DFT results

r²SCAN+U gives LiCrW2O8 [C2/c] a mean spins with what they induce (Cr) of 3 μB. r²SCAN predicts that tetragonal Nb₅ZnB₂ [I4/mcm, No. 140] has a mean Bader basin volume (Nb) of 15.2 Å³, a mean Bader basin volume (Zn) of 16.7 Å³ and a mean Bader basin volume (B) of 11.3 Å³. r²SCAN predicts that ThCr2Si2-type TlCo₂Se₂ has an energy above hull of 46 meV/atom, a cohesive energy of 3.59 eV/atom, a density of 7.61 g/cm³ and a formation energy with spin-orbit coupling of -0.243 eV/atom. r²SCAN predicts that a carbon dopant on an oxygen site paired with a fluorine dopant on an oxygen site in low quartz (silica) (remark: C_O–F_O(+1) has rearranged away from the named sites) has a metastable transition level above valence band (+2/+1) of -0.11 eV. r²SCAN predicts that a (111)-oriented tetragonal EuCoGe₃ surface [I4mm, No. 107] has a surface energy of 1.1 J/m². r²SCAN predicts that an aluminum dopant on a tin site paired with an oxygen vacancy defect in tetragonal rutile tin dioxide has a lowest energy found relative to the nearest pair (charge +1, 3.61 Å apart) of 0.72 eV, a lowest energy found relative to the nearest pair (charge +1, 3.81 Å apart) of 0.91 eV, a lowest energy found relative to the nearest pair (charge +1, 4.26 Å apart) of 0.79 eV, a lowest energy found relative to the nearest pair (charge +1, 4.67 Å apart) of 0.75 eV and a lowest energy found relative to the nearest pair (charge +1, 4.83 Å apart) of 0.80 eV. r²SCAN+SOC gives the (10-10) surface of MoPd2Au2 [P-3m1] (4.8 Å film) a density of states within about 0.2 eV of the Fermi level of 0.543 states/eV per atom. WC gives tetragonal LaTi₂BiO₆ [I4mm, No. 107] a net magnetic moment of 0.1 μB per atom. r²SCAN predicts that rhombohedral cesium hexafluorobromate [R3̄, No. 148] has a formation energy of -1.6 eV per atom. HSE06 with spin–orbit coupling gives Si0.09375Ge0.90625/ZnSe on GaAs(110) a hole barrier from the first layer into the second of 1.533 eV, a computed first layer's gap of 0.745 eV and a computed second layer's gap of 2.318 eV. r²SCAN+rVV10 gives La2GeSe [P4/mmm] a shear modulus of 38.1 GPa, a Young's modulus of 96.0 GPa, a Poisson ratio of 0.26, a density of 6.09 g/cm³, a hydrostatic bulk modulus of 66.6 GPa and a universal anisotropy index of 1.4. r²SCAN+rVV10 predicts that orthorhombic Tl₂CdBr₄ [Pbam, No. 55] has an isochoric specific heat at 298 K of 0.205 J/(g K).